Computed values

Within DFT (r2SCAN), Y$_3$Rh$_2$PdSn$_3$ (#189) is found to have a CIE L* of 76, a CIELAB a* (+ red, − green) of 1, a CIE b* of 6 and a colour coordinate C* (CIELAB) of 6. Within r2SCAN+rVV10, AgAlP$_2$S$_6$ (#5) is found to have a mass density of 3.18 g cm⁻³, an energy relative to competing phases of -14 meV/atom and an E$_{coh}$ of 3.78 eV per atom. Within DFT (r2SCAN), YRhZn (#62) is found to have a ρ(300 K) of 30 micro-ohm cm. Ag$_2$CdGeO$_4$ (#60) was studied in DFT (r2SCAN), where its mass density equals 7.28 g cm⁻³, its energy relative to competing phases equals 1 meV/atom and its E$_{coh}$ equals 3.85 eV per atom. amorphous Hf73Lu16Al11 oxide was studied in r2SCAN+rVV10 (remark: a learned potential made the glass), where its ρ equals 8.88 g cm⁻³. Y$_3$Cu$_4$Ge$_4$ (#71) was studied in DFT (r2SCAN), where its electrical resistivity along the a axis at 300 K equals 14 micro-ohm cm, its ρ (I ∥ b) at 300 K equals 24 micro-ohm cm and its c-axis resistivity at 300 K equals 34 micro-ohm cm. Within rVV10, HfZrS3Se (Pm) (+2% uniaxial strain along [001], other dimensions held) is found to have a lowest Γ-point phonon frequency excluding acoustic modes (imaginary reported as negative) of 55.58 cm-1. BaHo$_2$NiO$_5$ (#71) was studied in r2SCAN+U, where its enthalpy of formation equals -3.2 eV per atom. Ca$_6$HfS$_8$ (#225) was studied in AM05, where its enthalpy of formation equals -2.0 eV per atom. CsPtHCl$_6$ (#1) was studied in r2SCAN+rVV10, where its calculated bandgap energy equals 1.7 eV. Within DFT (r2SCAN), Nb$_{12}$IrSn$_3$ (#47) is found to have an unscreened free-electron (Drude) plasma energy of 2.36 eV, a minimum Drude plasma frequency over polarization directions of 2.07 eV, a lowest plasmon frequency of 19.67 eV, a plasmonic quality factor −ε$_1$/ε$_2$ at 633 nm of 0.22, a total solar absorptance of an opaque surface of 36 % and a VLT (10 nm film) of 16 %. Within DFT (r2SCAN), ScAl3N4 (Cm) (remark: signs depend on the cell's orientation) is found to have a piezoelectric matrix element d$_{31}$ (strain-charge form) of -4.6 pC/N, a piezoelectric matrix element d$_{32}$ (strain-charge form) of 2.1 pC/N, a piezoelectric matrix element d$_{33}$ (strain-charge form) of 1.1 pC/N and a piezoelectric matrix element d$_{35}$ (strain-charge form) of -5.7 pC/N. Within CCSD(T) embedded in RPA+, migration of the fluorine interstitial in zinc monosulfide (zinc-blende, 1- charge state) (remark: this method missed its lab check) is found to have a migration energy for three-dimensional diffusion of 1.33 eV. Fr$_4$IBr$_3$ (#65) was studied in hybrid DFT (HSE06), where its calculated bandgap energy equals 4.7 eV. Within r2SCANh, Be8Cd7SnGe16P32 (I-4) (no spin) is found to have a mean atomic volume of 20 Å3/atom. Within DFT (r2SCAN), ZrMo$_2$B$_4$ (#71) is found to have a ratio of absorption cross-section to particle volume for a small sphere suspended in water at wavelengths of 400 to 700 nm of 15 μm²/μm³ and a ratio of absorption cross-section to particle volume for a small sphere suspended in water at wavelengths of 700 to 1350 nm of 4.7 μm²/μm³. Ac$_4$Ir$_2$I (#166) was studied in r2SCAN+D4, where its mass density equals 9.32 g cm⁻³, its energy relative to competing phases equals 11 meV/atom and its DOS(E$_F$) equals 0.56 per eV per atom. Within r2SCAN+U, InCr(BO$_3$)$_2$ (#148) (absolute temperature 300 K) is found to have an intragrain lattice thermal conductivity along a for a grain size of 100 nm of 12 W/m·K, a lattice contribution to the thermal conductivity along b within one grain of size 100 nm of 12 W/m·K and a lattice thermal conductivity along the c axis within a single 100 nm grain of 8.2 W/m·K. A fluorine interstitial in SrSb$_2$F$_{12}$ (#2) was studied in r2SCAN+rVV10 with HSE06 band edges, where its number of unpaired electrons in the +1 charge state equals 0.00, its number of unpaired electrons in the 0 charge state equals 1 and its number of unpaired electrons in the -1 charge state equals 0.00. Within DFT (r2SCAN), Ti$_2$FeIn (#123) is found to have a principal EFG component V$_{zz}$ at the Ti site of 0.82 ×10²¹ V/m², a Ti-site field-gradient asymmetry parameter of 0.00, a Ti NQCC (absolute value) of 4.92 MHz, a max. NQR freq. (Ti) of 1.05 MHz, a principal EFG component V$_{zz}$ at the Fe site of 1.86 ×10²¹ V/m² and a Fe-site field-gradient asymmetry parameter of 0.00. Hg2CdS3 (Cc) was studied in r2SCAN+SOC (remark: The undoped crystal's own electrons and holes change the coefficient by 10 μV/K or more up to 10¹⁹ per cm³ at 600 K and up to 10¹⁹ at 900 K, and the second set's often at heavier doping and lower temperature too. Those values, of which some even have their sign reversed, hang on the gap, and on giving electrons and holes the same relaxation time. r2SCAN usually makes a gap too narrow. HSE06 gives these bands a gap of 0.94 eV), where its intrinsic carrier density at 300 K equals 5.3e+15 cm⁻³, its intrinsic carrier density at 600 K equals 4.6e+17 cm⁻³ and its intrinsic carrier density at 900 K equals 2.8e+18 cm⁻³. a (10-110)-oriented CdCl2-type nickelous iodide surface (terminated by I over Ni, from the bulk band edges) was studied in r2SCAN+U+rVV10, where its valence band maximum below the vacuum level equals 6.0 eV. Within r2SCAN+rVV10, CdZnMnTe$_3$ (#44) is found to have a principal EFG component V$_{zz}$ at the Cd site of -2.50 ×10²¹ V/m², a Cd-site field-gradient asymmetry parameter of 0.62, a principal EFG component V$_{zz}$ at the Zn site of 0.84 ×10²¹ V/m², a Zn-site field-gradient asymmetry parameter of 0.23, a Zn NQCC (absolute value) of 2.46 MHz and a max. NQR freq. (Zn) of 0.732 MHz. Ca$_2$CuSi (#160) was studied in r2SCAN+rVV10, where its saturation magnetization equals 0.026 T and its spin polarisation at the Fermi level equals 0.0 %.